{"formula": "BaBr2F8", "sg": "I-4", "xc": "DFT-r2SCAN", "vibrational free energy at 50 K [meV atom⁻¹]": 40, "vibrational free energy at 100 K [meV atom⁻¹]": 36, "vibrational free energy at 200 K [meV atom⁻¹]": 16, "vibrational free energy at 298 K [meV atom⁻¹]": -13, "vibrational free energy at 600 K [meV atom⁻¹]": -143, "vibrational free energy at 1000 K [meV atom⁻¹]": -373}
{"formula": "Mn3Ni5", "sg": "Cmmm", "xc": "DFT-r2SCAN", "shear elastic modulus [GPa]": 95.2, "Young's modulus of elasticity [GPa]": 240, "Poisson's ratio σ": 0.26, "mass per unit volume [g cm⁻³]": 8.28, "bulk modulus (K) [GPa]": 167, "elastic anisotropy index Aᵁ": 1.1}
{"formula": "Ca₄BiTe₂Br", "sg": "I4/mmm", "xc": "DFT-PBEsol", "ΘD (elastic) [K]": 228.1}
{"formula": "Ca₂AgZn₄Ge₃", "sg": "P-4m2", "xc": "DFT-r2SCAN", "heat of formation [eV atom⁻¹]": -0.37}
{"formula": "PrNi₉Si₂", "sg": "I4₁/amd", "xc": "DFT-r2SCAN", "average QTAIM charge of Pr [e]": 1.62, "average QTAIM charge of Ni [e]": -0.27, "average QTAIM charge of Si [e]": 0.41}
{"formula": "β-SrAl₂O₄", "sg": "P6₃", "case": "absolute temperature 300 K", "xc": "DFT-r2SCAN", "median mean free path of heat-carrying phonons [nm]": 2.0, "median phonon group velocity (heat-carrying modes) [km s⁻¹]": 2.1, "median lifetime of heat-carrying phonons [ps]": 1.4}
{"formula": "Tm₂Pd₂In", "sg": "P4/mbm", "xc": "DFT-r2SCAN", "plasma frequency [eV]": 3.71, "Fermi-surface rms average of vF [×10⁵ m/s]": 4.89, "figure of merit ρ0λ [×10⁻¹⁶ Ω m²]": 19.5, "ωp,min [eV]": 3.26, "maximum plasma frequency [eV]": 4.47, "product of resistivity and electron mean free path along the most favourable axis [×10⁻¹⁶ Ω m²]": 14.9}
{"formula": "Ba₃Bi₂NbO₉", "sg": "C2/m", "xc": "DFT-HSE06", "computed direct band gap [eV]": 1.44}
{"formula": "Y3N2", "sg": "P-3m1", "xc": "optB88-vdW", "density of electronic states g(E) within roughly 0.2 eV on either side of the Fermi level [states/eV per atom]": 0.311}
{"formula": "Ni₂Al", "sg": "C2/m", "xc": "DFT-r2SCAN", "ρλ along the worst axis [×10⁻¹⁶ Ω m²]": 22.5}
{"formula": "LaIr₂As₂", "sg": "P4/nmm", "xc": "DFT-r2SCAN", "real part ε1 of the complex permittivity for 633 nm light": 5.7, "imaginary permittivity ε″ at 633 nm": 18}
{"formula": "AuSiP", "sg": "R3m", "case": "absolute temperature 600 K", "xc": "DFT-r2SCAN", "frequency ω at which the normalized cumulative κL of 100 nm grains reaches 50% [cm⁻¹]": 145, "frequency ω at which the normalized cumulative κL of 100 nm grains reaches 90% [cm⁻¹]": 228}
{"formula": "Ag(VO)₂(PO₄)₂", "sg": "P2₁/c", "xc": "r²SCAN+U", "formation energy relative to the convex hull [meV atom⁻¹]": 0.0, "mass per unit volume [g cm⁻³]": 3.97}
{"formula": "Ge₃Sb₄O₁₂", "sg": "I-43d", "case": "holes", "xc": "HSE06+SOC", "thermoelectric power at 900 K and a carrier density of 1e+18 cm⁻³ [μV K⁻¹]": 768, "thermoelectric power at 900 K and a carrier density of 1e+19 cm⁻³ [μV K⁻¹]": 569, "thermoelectric power at 900 K and a carrier density of 1e+20 cm⁻³ [μV K⁻¹]": 371, "thermoelectric power at 900 K and a carrier density of 1e+21 cm⁻³ [μV K⁻¹]": 172}
{"formula": "Cs2YbIBrCl2", "sg": "I4mm", "xc": "r²SCAN+rVV10", "energy separation between the two highest valence bands [eV]": 0.00}
{"formula": "Cs₂Li₃GaO₄", "sg": "Ibam", "xc": "r²SCAN+SOC", "magnitude of the valence-band spin splitting [meV]": 0.00, "linear spin-splitting coefficient for holes [eV Å]": 0.00, "spin splitting ΔCB [meV]": 0.00, "spin-splitting parameter α of the conduction band [eV Å]": 0.00}
{"formula": "Sb2Se", "sg": "P1", "xc": "r²SCAN+rVV10", "distance between the nearest antimony and selenium atoms [angstrom]": 2.57, "smallest antimony–antimony separation d_min [angstrom]": 2.89}
{"formula": "BaSr2Pd2", "sg": "P4/mbm", "xc": "DFT-r2SCAN", "real part ε1 of the complex permittivity for 633 nm light": -0.02, "imaginary permittivity ε″ at 633 nm": 15}
{"formula": "ordered ZnSe₀.₅S₀.₅", "sg": "P4/mmm", "case": "3/3 SL", "xc": "PET-OMAD-S (machine-learned potential)", "volume [Å³ per atom]": 17.1}
{"formula": "ordered Mg₀.₅Zn₀.₅SiAs₂", "sg": "I-4", "xc": "DFT-r2SCAN", "bulk elastic modulus [GPa]": 71}
{"formula": "Tl₂SrCuBr₅", "sg": "Cmc2₁", "xc": "r²SCAN+rVV10", "6s orbital population per Tl atom (occupied states)": 2.0, "occupied Tl 6s band center relative to the valence band maximum [eV]": -4.51, "6p orbital population per Tl atom (occupied states)": 0.8, "3d orbital population per Cu atom (occupied states)": 9.9, "occupied Cu 3d band center relative to the valence band maximum [eV]": -0.72, "4p orbital population per Br atom (occupied states)": 5.5}
{"formula": "Ca₂Cu₄In₃", "sg": "Cmce", "xc": "DFT-r2SCAN", "interband imaginary permittivity ε″ at 3 eV": 7.4, "interband imaginary permittivity ε″ at 5 eV": 5.5}
{"formula": "KEu(SO4)2", "sg": "P-3m1", "xc": "DFT-HSE06", "computed direct band gap [eV]": 2.87}
{"formula": "Hf₂Sb₃Te", "sg": "Cm", "xc": "DFT-r2SCAN", "heat of formation [eV atom⁻¹]": -0.57}